DFT results

Calculations on the 119Sn Mössbauer spectrum of Co2SnGe in P21/c with r2SCAN yield a Sn Mössbauer shift δ (w.r.t. CaSnO$_{3}$ or SnO$_{2}$) of 1.77 mm/s, a quadrupolar splitting for Sn of 0.82 mm/s, an EFG V$_{zz}$ (Sn) of -9.20 ×10²¹ V/m² and an EFG asymmetry parameter η at the Sn site of 0.69. Calculations on the 119Sn Mössbauer spectrum of WMoSn in I4/mmm with r2SCAN yield a Sn Mössbauer shift δ (w.r.t. CaSnO$_{3}$ or SnO$_{2}$) of 1.74 mm/s, a quadrupolar splitting for Sn of 0.55 mm/s, an EFG V$_{zz}$ (Sn) of -6.69 ×10²¹ V/m² and an EFG asymmetry parameter η at the Sn site of 0.00. With r²SCAN+rVV10, we obtain for the 119Sn Mössbauer parameters of α-tin monoxide in P4/nmm, #129 a Sn Mössbauer shift δ (w.r.t. CaSnO$_{3}$ or SnO$_{2}$) of 2.67 mm/s, a quadrupolar splitting for Sn of 1.56 mm/s, an EFG V$_{zz}$ (Sn) of -18.9 ×10²¹ V/m² and an EFG asymmetry parameter η at the Sn site of 0.00. With r²SCAN+rVV10, we obtain for the 119Sn Mössbauer spectrum of KCdSnBr5 in C2/c a Sn Mössbauer shift δ (w.r.t. CaSnO$_{3}$ or SnO$_{2}$) of 4.23 mm/s, a quadrupolar splitting for Sn of 0.65 mm/s, an EFG V$_{zz}$ (Sn) of -7.88 ×10²¹ V/m² and an EFG asymmetry parameter η at the Sn site of 0.14. Calculations on the 119Sn Mössbauer spectrum of CuAgSn in Immm with r2SCAN yield a Sn Mössbauer shift δ (w.r.t. CaSnO$_{3}$ or SnO$_{2}$) of 2.32 mm/s, a quadrupolar splitting for Sn of 0.44 mm/s, an EFG V$_{zz}$ (Sn) of -5.09 ×10²¹ V/m² and an EFG asymmetry parameter η at the Sn site of 0.48. With r²SCAN+rVV10, we obtain for the 119Sn Mössbauer parameters of SnLa$_{3}$O in C2/m, #12 a Sn Mössbauer shift δ (w.r.t. CaSnO$_{3}$ or SnO$_{2}$) of 1.85 mm/s, a quadrupolar splitting for Sn of -0.55 mm/s, an EFG V$_{zz}$ (Sn) of 6.24 ×10²¹ V/m² and an EFG asymmetry parameter η at the Sn site of 0.62. With r2SCAN, we obtain for the 119Sn Mössbauer spectrum of ZrCoSn in P-62m a Sn Mössbauer shift δ (w.r.t. CaSnO$_{3}$ or SnO$_{2}$) of 1.51 mm/s, a quadrupolar splitting for Sn of 0.37 mm/s, an EFG V$_{zz}$ (Sn) of -4.43 ×10²¹ V/m² and an EFG asymmetry parameter η at the Sn site of 0.09. Calculations on the 119Sn Mössbauer parameters of SnAl$_{2}$Ir$_{2}$RhY$_{3}$ in Amm2, #38 with r2SCAN yield a Sn Mössbauer shift δ (w.r.t. CaSnO$_{3}$ or SnO$_{2}$) of 1.68 mm/s, a quadrupolar splitting for Sn of 0.43 mm/s, an EFG V$_{zz}$ (Sn) of -5.11 ×10²¹ V/m² and an EFG asymmetry parameter η at the Sn site of 0.14. Calculations on the 119Sn Mössbauer parameters of SnInHf$_{4}$C$_{2}$ in P$\bar{6}$m2, #187 with r2SCAN yield a Sn Mössbauer shift δ (w.r.t. CaSnO$_{3}$ or SnO$_{2}$) of 2.02 mm/s, a quadrupolar splitting for Sn of 2.43 mm/s, an EFG V$_{zz}$ (Sn) of -29.3 ×10²¹ V/m² and an EFG asymmetry parameter η at the Sn site of 0.00. Calculations on the 119Sn Mössbauer parameters of MoSnF$_{5}$ in C2/c, #15 with r2SCAN yield a Sn Mössbauer shift δ (w.r.t. CaSnO$_{3}$ or SnO$_{2}$) of 3.95 mm/s, a quadrupolar splitting for Sn of 1.37 mm/s, an EFG V$_{zz}$ (Sn) of -15.6 ×10²¹ V/m² and an EFG asymmetry parameter η at the Sn site of 0.62. Calculations on the 119Sn Mössbauer parameters of SnZnSr$_{4}$ in P$\bar{1}$, #2 with r2SCAN yield a Sn Mössbauer shift δ (w.r.t. CaSnO$_{3}$ or SnO$_{2}$) of 1.93 mm/s. With r2SCAN, we obtain for the 119Sn Mössbauer parameters of SnGaIn$_{3}$ in P2$_{1}$/m, #11 a Sn Mössbauer shift δ (w.r.t. CaSnO$_{3}$ or SnO$_{2}$) of 2.79 mm/s, a quadrupolar splitting for Sn of 0.30 mm/s, an EFG V$_{zz}$ (Sn) of -3.36 ×10²¹ V/m² and an EFG asymmetry parameter η at the Sn site of 0.63.